Simulation summary

1. Sr$_{2}$CaPd$_{3}$Sb$_{4}$ [P-4m2, tetragonal]: r2SCAN+rVV10 N_4d(E$_{F}$) of Sr in states/(eV·Sr atom) 0.22, N_3d(E$_{F}$) of Ca in states/(eV·Ca atom) 0.35, N_4d(E$_{F}$) of Pd in states/(eV·Pd atom) 0.43, N_5s(E$_{F}$) of Sb in states/(eV·Sb atom) 0.046, N_5p(E$_{F}$) of Sb in states/(eV·Sb atom) 0.55
2. SrPd$_{2}$GeSb [P4/nmm, tetragonal]: r²SCAN N_4d(E$_{F}$) of Sr in states/(eV·Sr atom) 0.42, N_4d(E$_{F}$) of Pd in states/(eV·Pd atom) 0.33, N_4s(E$_{F}$) of Ge in states/(eV·Ge atom) 0.098, N_4p(E$_{F}$) of Ge in states/(eV·Ge atom) 0.44, N_5s(E$_{F}$) of Sb in states/(eV·Sb atom) 0.029, N_5p(E$_{F}$) of Sb in states/(eV·Sb atom) 0.64